1. zirconium niobium silicide (ZrNbSi) (Ima2, no. 46): PBEsol+DMFT Sommerfeld coefficient γ 4.845 mJ/(mol K²)
2. epsilon-nickel nitride (Ni3N): PBEsol+DMFT Sommerfeld coefficient γ 7.708 mJ/(mol K²)
3. intermetallic TiAu2Al, slab model of the (110) surface, around 9 angstroms thick, outermost aluminum swapped out for indium: PBEsol+DMFT Sommerfeld coefficient γ 14.688 mJ/(mol K²)
4. intermetallic IrRhZnAl (F-43m, no. 216), -1.6% biaxial strain parallel to (110): PBEsol+DMFT Sommerfeld coefficient γ 2.364 mJ/(mol K²)
5. ordered Hf0.5Ti0.5TaCr (C2/m, no. 12): PBEsol+DMFT Sommerfeld coefficient γ 8.316 mJ/(mol K²)
6. intermetallic Pd9Ni2Au (P4/mmm, no. 123), pressure: 12 GPa: PBEsol+DMFT Sommerfeld coefficient γ 53.35 mJ/(mol K²)
7. Sc2Ru6B (Fm-3m): PBEsol+DMFT Sommerfeld coefficient γ 34.470 mJ/(mol K²)
8. TiWS2Se2 (P-3m1): PBEsol+DMFT Sommerfeld coefficient γ 2.274 mJ/(mol K²)
9. Zr2PdSi2 (Immm), +1% uniaxial strain along [010]: PBEsol+DMFT Sommerfeld coefficient γ 7.215 mJ/(mol K²)
10. intermetallic Ir3Co2 (R-3m, no. 166), (10-11) facet, 4.6 Å thick film: PBEsol+DMFT Sommerfeld coefficient γ 75.05 mJ/(mol K²)
11. indium titanium copper oxide (In3TiCu2O6) (C2/m, no. 12): PBEsol+DMFT Sommerfeld coefficient γ 33.25 mJ/(mol K²)
12. niobium cadmium chloride (Nb2CdCl6) (C2/m, no. 12): PBEsol+DMFT Sommerfeld coefficient γ 15.471 mJ/(mol K²)
13. dysprosium titanium germanide (DyTiGe), slab model of the (001) surface, around 8 Å in thickness: PBEsol+DMFT Sommerfeld coefficient γ 8.220 mJ/(mol K²)
14. intermetallic Co2CuIn2 (I4/mmm, no. 139): PBEsol+DMFT Sommerfeld coefficient γ 89.55 mJ/(mol K²)
15. ordered CoAlSi0.5Ge0.5 (P4/nmm, no. 129), superlattice with a 2 + 2 repeat: PBEsol+DMFT Sommerfeld coefficient γ 4.659 mJ/(mol K²)
16. intermetallic TaCo3 (R-3m, no. 166): PBEsol+DMFT Sommerfeld coefficient γ 10.912 mJ/(mol K²)
17. Zr2TiSe3Te3 (P3m1, no. 156), pressure: 3 GPa: PBEsol+DMFT Sommerfeld coefficient γ 6.129 mJ/(mol K²)
18. hafnium niobium platinum sulfide (HfNbPtS6) (P3m1, no. 156), uniaxially strained by -1% along [11-20]: PBEsol+DMFT Sommerfeld coefficient γ 7.146 mJ/(mol K²)
19. VSnS3Se (Ima2, no. 46), +2% biaxial strain parallel to (001): PBEsol+DMFT Sommerfeld coefficient γ 26.298 mJ/(mol K²)
20. intermetallic TiIn (Pmma, no. 51): PBEsol+DMFT Sommerfeld coefficient γ 8.064 mJ/(mol K²)
21. Ba2Fe2Rh2SbAs3 (C2): PBEsol+DMFT Sommerfeld coefficient γ 20.19 mJ/(mol K²)
22. ordered Hf0.5Zr0.5MoGe (I4mm, no. 107): PBEsol+DMFT Sommerfeld coefficient γ 4.512 mJ/(mol K²)
23. ordered TiFe2Al0.5Ga0.5 (Pmma, no. 51), superlattice with a 2 + 2 repeat: PBEsol+DMFT Sommerfeld coefficient γ 14.160 mJ/(mol K²)
24. intermetallic TaMo (Cmmm, no. 65): PBEsol+DMFT Sommerfeld coefficient γ 3.398 mJ/(mol K²)